Computed values

- tetragonal In4PbBi4 (I4/m), (110)-oriented surface: r2SCAN adsorption energy of whole CO2 in r2SCAN -0.09 eV